Crystal; Space group; Functional; Photon energy hν at the 1 per micron onset of direct absorption [eV]; Theoretical onset–gap separation (E_onset − E_gap) [eV]; Photon energy hν at the 10 per micron onset of direct absorption [eV]; Direct absorption coefficient at 589 nm [per μm]; Ideal solar cell efficiency η (thickness L = 0.5 μm, direct absorption) [%]
K3CeBi2S6; C2/m; r²SCAN+rVV10 shifted to the HSE06 gap; 4.95; 1.95; 5.12; 0.00; 1.2
Ba3Lu2O5S; P4/mmm; r²SCAN shifted to the HSE06 gap; 4.41; 0.47; 5.33; 0.00; 0.0
C15H17N3O3; P-1; r²SCAN+rVV10 shifted to the HSE06 gap; 4.70; 0.02; 4.78; 0.00; 0.0
FrMgGaF6; Imma; r²SCAN shifted to the HSE06 gap; 8.23; 0.23; 9.26; 0.00; 0.0